DFT results

| formula | symmetry | system | method | remark | largest shift of a host atom [Å] |
|---|---|---|---|---|---|
| 1T-hafnium disulfide | P-3m1 | neutral point defect Hf(i), -3% biaxial strain in the (0001) plane, 27-atom supercell | PBE+D3(BJ) | - | 0.140 |
| trigonal Pt2Al3 | P-3m1 | neutral point defect H(i), 30-atom host supercell | PBE | - | 0.168 |
| orthorhombic Ga3AsN2 | Cmc21 | neutral point defect Ga(i), 36-atom host supercell | r2SCAN | - | 0.640 |
| germanium-I | - | neutral point defect H(i), 54-atom host supercell | PBEsol | - | 0.440 |
| cubic In3Te4 | Fd-3m | neutral point defect C(i), 28-atom host supercell | r2SCAN | doubtful: the cells may differ in a second way, such as a distortion that only some of them made, so their differences needn't come from the stated change | 2.699 |